First-principles data

monoclinic GeSi13 (Cm), ε_[010] = -1.6%, uniaxial / r²SCAN / hole conductivity effective mass (directional harmonic mean): 0.217 m_0 / E_strain: 2.902 meV/atom / σ_uniaxial (tensile > 0): -2.871 GPa
rhombohedral ordered Sc0.2Ga0.4Al0.4N (R3m) / r²SCAN / hole conductivity effective mass (directional harmonic mean): 0.700 m_0
SrGa2B2O7 (R32) / PBEsol (remark: doubtful) / hole conductivity effective mass (directional harmonic mean): 7.340 m_0
trigonal ordered Cd0.5Hg0.25Zn0.25Te (P3m1) / TASK / hole conductivity effective mass (directional harmonic mean): 0.238 m_0
monoclinic Ti2Al2O7 (C2/c), under an applied pressure of 12 GPa / r²SCAN / hole conductivity effective mass (directional harmonic mean): 2.438 m_0
rhombohedral ordered K0.2Na0.8I (R-3m) / rMS-RPBEl / hole conductivity effective mass (directional harmonic mean): 1.349 m_0
triclinic WSCl4 (P-1) / LDA (remark: doubtful) / hole conductivity effective mass (directional harmonic mean): 2.352 m_0
rhombohedral Nb2Ca3O8 (R-3m) / MS2 (remark: doubtful) / hole conductivity effective mass (directional harmonic mean): 2.518 m_0
tetragonal KBSiS4 (I-4) / PBEsol (remark: doubtful) / hole conductivity effective mass (directional harmonic mean): 1.144 m_0
tetragonal BiCa3BrCl2 (P4/mmm) / LDA / hole conductivity effective mass (directional harmonic mean): 0.299 m_0
monoclinic InB3N4 (Cm) / HSE06 (remark: doubtful) / hole conductivity effective mass (directional harmonic mean): 0.828 m_0
tetragonal ordered Ba0.5Sr0.5Cl2 (P4/mmm), biaxially strained by +2.4% in the (110) plane / PBEsol+D3 / hole conductivity effective mass (directional harmonic mean): 1.025 m_0 / E_strain: 6.152 meV/atom / half-trace of the in-plane stress tensor (compression negative): 1.710 GPa
trigonal BiHgRbCl6 (P312) / PBEsol (remark: doubtful) / hole conductivity effective mass (directional harmonic mean): 7.921 m_0
monoclinic ordered Sc0.375Ga0.125Al0.5N (Cm), biaxially strained by -1% in the (010) plane / PBEsol (remark: doubtful) / hole conductivity effective mass (directional harmonic mean): 4.034 m_0
orthorhombic ordered Mg0.5Cd0.5O (Pmmn) / MS-B86bl / hole conductivity effective mass (directional harmonic mean): 1.265 m_0
SiC (P3m1), +1% biaxial strain in the (11-20) plane / PBEsol / hole conductivity effective mass (directional harmonic mean): 0.628 m_0 / E_strain: 3.535 meV/atom / half-trace of the in-plane stress tensor (compression negative): 5.390 GPa [measured: unstrained SiC (α, P63mc): hole mass 1 m_e (weighted average)]
orthorhombic NbNa3Se2Te2 (Fmm2) / PBEsol / hole conductivity effective mass (directional harmonic mean): 0.432 m_0
BaSiO3 (R-3m), +0.75% biaxial strain in the (0001) plane / SCAN / hole conductivity effective mass (directional harmonic mean): 1.871 m_0
triclinic SnTeS4 (P-1), biaxially strained by +1% in the (100) plane / rev-vdW-DF2 / hole conductivity effective mass (directional harmonic mean): 1.110 m_0 / E_strain: 0.841 meV/atom / half-trace of the in-plane stress tensor (compression negative): 0.636 GPa
MoTeSe (Cm) / r2SCAN+SOC / hole conductivity effective mass (directional harmonic mean): 1.192 m_0
tetragonal Na5PO4Te (P4/nmm) / AM05 (remark: doubtful) / hole conductivity effective mass (directional harmonic mean): 1.683 m_0
cubic InAuHf (F-43m) / PBEsol / hole conductivity effective mass (directional harmonic mean): 0.537 m_0 / arithmetic mean of the Voigt and Reuss shear moduli: 58.39 GPa / Hill-averaged Young's modulus: 152.0 GPa / c11: 187.8 GPa / c12: 97.44 GPa / c44: 69.32 GPa
NbVO5 (Pmn21) / OFR2 / hole conductivity effective mass (directional harmonic mean): 2.202 m_0
BaLiBi (P63/mmc) / r²SCAN / hole conductivity effective mass (directional harmonic mean): 0.204 m_0
tetragonal Al2CS (P-4m2) / rVV10 / hole conductivity effective mass (directional harmonic mean): 0.470 m_0
tetragonal GaLi2BSe4 (I-4) / SCAN+rVV10 / hole conductivity effective mass (directional harmonic mean): 0.449 m_0
tetragonal NaHSeO4 (I-4) / PBEsol / hole conductivity effective mass (directional harmonic mean): 2.701 m_0
orthorhombic Hf2MgO5 (Cmcm) / TM / hole conductivity effective mass (directional harmonic mean): 1.025 m_0 / median energy of optical transitions: 9.118 eV
ZrTiS4Br3Cl (P1) / rVV10 / hole conductivity effective mass (directional harmonic mean): 1.656 m_0 / arithmetic mean of the Voigt and Reuss shear moduli: 13.83 GPa / Hill-averaged Young's modulus: 35.06 GPa / highest zone-center phonon frequency of the computed cell: 534.4 1/cm / ΔH_mix relative to Zr2S4Br3Cl (P1) and Ti2S4Br3Cl (P1): 4.418 meV/atom / polycrystalline Poisson's ratio ν (Hill average): 0.268
orthorhombic Cd2ZnO3 (Cmc21) / HSE06 / hole conductivity effective mass (directional harmonic mean): 0.517 m_0 / ΔH_mix relative to ZnO (P63mc) and CdO (P63mc): 3.575 meV/atom
MgCdZnSe3 (P63mc) / r2SCAN+rVV10 / hole conductivity effective mass (directional harmonic mean): 0.507 m_0
cubic Be4SeO3 (P-43m) / PBEsol (remark: doubtful) / hole conductivity effective mass (directional harmonic mean): 0.741 m_0